First-principles data

At the r2SCAN meta-GGA level, CrSe$_{2}$ (P$\bar{3}$m1, #164) shows a unit cell volume of 62.61 Å³ and a number of atoms in the cell of 3.
According to r2SCAN meta-GGA, LaPt$_{10}$Bi (Pmmm, #47) has a unit cell volume of 222.0 Å³ and a number of formula units Z of 1.
At the DFT-LDA level, GaSe (Cm, #8) shows a unit cell volume (Z = 4) of 187.6 Å³.
At the r2SCAN meta-GGA level, Pd6ZrO8 (Fm-3m) shows a unit cell volume of 862.2 Å³, a number of formula units Z of 4 and a volume per atom of 14.37 Å³.
According to r2SCAN+rVV10, RbPbIBr2 (P4/mbm) has a unit cell volume (Z = 2) of 403.0 Å³.
According to r2SCAN meta-GGA, ThMn3Au2 (P6/mmm) has a unit cell volume (6 atoms) of 116.9 Å³ and a volume per atom of 19.49 Å³.
At the DFT-LDA level, Mn$_{2}$SnS$_{4}$ (Cmmm, #65) shows a unit cell volume of 252.9 Å³, a number of atoms in the cell of 14 and a volume per atom of 18.07 Å³.
According to HSE03+SOC, Ba$_{2}$Ta$_{2}$O$_{7}$ (C2/m, #12) has a unit cell volume (Z = 2) of 435.9 Å³.
According to r2SCAN meta-GGA, SrMgLa$_{2}$ (Pmm2, #25) has a unit cell volume of 148.4 Å³ and a number of atoms in the cell of 4.
According to optB88-vdW, ZrCl$_{4}$ (P2/c, #13) has a unit cell volume of 269.7 Å³ and a number of atoms in the cell of 10.
At the DFT (PBE) level, Ca$_{6}$ZrO$_{8}$ (Fm$\bar{3}$m, #225) shows a unit cell volume (Z = 4) of 886.3 Å³.
According to PET-OMat-S (machine-learned potential), In8P3As5 (Amm2) has a unit cell volume (32 atoms) of 909.1 Å³.
At the r2SCAN meta-GGA level, ordered Sr$_{0.8}$Ca$_{0.2}$ (R$\bar{3}$m, #166) shows a unit cell volume (hexagonal axes) of 812.6 Å³ and a number of atoms in the cell of 15.
At the MACE-MPA-0 (machine-learned potential) level, La$_{2}$Ni$_{3}$Ge (P$\bar{6}$m2, #187) shows a unit cell volume of 122.1 Å³, a number of formula units Z of 1 and a volume per atom of 20.35 Å³.
According to r2SCAN meta-GGA, Ga$_{6}$P$_{2}$AsSb$_{3}$ (P3m1, #156) has a unit cell volume (12 atoms) of 298.6 Å³.
According to PET-OMat-S (machine-learned potential), TaVN$_{2}$ (P$\bar{6}$m2, #187) has a unit cell volume (4 atoms) of 39.34 Å³ and a volume per atom of 9.836 Å³.
At the r2SCAN meta-GGA level, Ca$_{3}$Zn$_{2}$Cd$_{2}$ (Immm, #71) shows a unit cell volume of 366.1 Å³ and a number of atoms in the cell of 14.
At the r2SCAN+D3(BJ) level, Rb$_{2}$Cu$_{2}$TeSe (Amm2, #38) shows a unit cell volume of 412.1 Å³, a number of formula units Z of 2 and a volume per atom of 34.35 Å³.
According to vdW-DF3-opt2, Rb$_{2}$N$_{2}$Cl (C2/m, #12) has a unit cell volume of 264.7 Å³ and a number of formula units Z of 2.
According to r2SCAN meta-GGA, Hf$_{4}$PdCu (P4/mmm, #123) has a unit cell volume of 113.5 Å³ and a number of atoms in the cell of 6.
According to r2SCAN meta-GGA, wurtzite-derived Mg$_{2}$SbN$_{3}$ has a unit cell volume of 324.0 Å³ and a number of formula units Z of 4.
At the HSE06 hybrid DFT level, Ru$_{2}$Cu$_{2}$Zn$_{3}$Cd (Fmmm, #69) shows a unit cell volume of 445.9 Å³ and a number of formula units Z of 4.
According to HISS, TiCr2Mn (F-43m) has a unit cell volume (Z = 4) of 188.4 Å³.
At the MACE-MPA-0+D3(BJ) (machine-learned potential) level, GdInCl$_{6}$ (C2/c, #15) shows a unit cell volume of 928.9 Å³ and a number of formula units Z of 4.
According to PET-MAD-S 1.6+D3(BJ) (machine-learned potential), AuPbAs (R3m, #160) has a unit cell volume (hexagonal axes) of 284.7 Å³ and a number of atoms in the cell of 9.
At the HSE06 hybrid DFT level, monoclinic MoO$_{2}$ (P2$_{1}$/c, #14) shows a unit cell volume (Z = 4) of 130.9 Å³.
According to rVV10, N2S3O2 (C2/c) has a unit cell volume (28 atoms) of 473.7 Å³ and a volume per atom of 16.92 Å³.
According to DFT (PBE), Sn$_{5}$C$_{3}$ (Pmm2, #25) has a unit cell volume of 165.3 Å³, a number of atoms in the cell of 8 and a volume per atom of 20.67 Å³.
According to BLYP+D3(BJ), Ba$_{2}$Si (Fm$\bar{3}$m, #225) has a unit cell volume of 501.6 Å³, a number of formula units Z of 4 and a volume per atom of 41.80 Å³.
According to r2SCAN+rVV10, pyrochlore Y$_{2}$Ti$_{2}$O$_{7}$ has a unit cell volume of 1022 Å³ and a number of atoms in the cell of 88.
According to r2SCAN meta-GGA, Co3GaN (Pm-3m) has a unit cell volume of 51.55 Å³ and a number of formula units Z of 1.
At the DFT (PBEsol) level, RbSrBi (P4/nmm, #129) shows a unit cell volume of 278.2 Å³, a number of formula units Z of 2 and a volume per atom of 46.36 Å³.